* FeBeGe (I4mm): r2SCAN unit cell volume (Z = 2) 63.00 Å³
* ilmenite-type NaNbO3 (R-3): r2SCAN+D3(BJ) unit cell volume (hexagonal axes, 30 atoms) 377.8 Å³, volume per atom 12.59 Å³
* YMn6Sn4Ge2 (P6/mmm): r2SCAN volume of the conventional unit cell 237.4 Å³, number of atoms in the cell 13, volume per atom 18.26 Å³
* cubic perovskite BaNbO3 (Pm-3m): PET-MAD-S 1.6 (machine-learned potential) cell volume V 69.03 Å³, number of atoms in the cell 5
* Ti4Mo (I4/m): r2SCAN+D3(BJ)-ATM cell volume (Z = 2) 166.0 Å³
* Cd2InSbO6 (R3): HSE06 volume of the unit cell (hexagonal axes, 30 atoms) 377.0 Å³
* CuMnO2 (P-1): r2SCAN unit-cell volume 45.88 Å³, number of atoms in the cell 4
* La2Pt2Sn (P4/mbm): PBE cell volume 250.3 Å³, number of formula units Z 2, volume per atom 25.03 Å³
* ordered BeSn0.5Ge0.5SbAs (C2): r2SCAN unit cell volume (16 atoms) 381.7 Å³
* MgCr4S8 (R3m): SevenNet-l3i5 (machine-learned potential) (remark: doubtful) conventional cell volume (hexagonal axes) 720.9 Å³, number of atoms in the cell 39
* Ga4Al2PSb5 (R3): r2SCAN unit cell volume (hexagonal axes) 989.1 Å³, number of formula units Z 3
* TiMoSi (P3m1): PBE cell volume V (3 atoms) 48.25 Å³
* NiAlGe (F-43m): SevenNet-l3i5 (machine-learned potential) unit cell volume 179.1 Å³, number of formula units Z 4, volume per atom 14.92 Å³
* CdS (P63mc): MACE-MPA-0 (machine-learned potential) conventional cell volume (16 atoms) 421.0 Å³
* Ge2Sn (Imm2): PBE volume of the unit cell (12 atoms) 333.7 Å³
* ZrTiSe4 (I-4m2): PBEsol conventional cell volume 281.4 Å³, number of atoms in the cell 12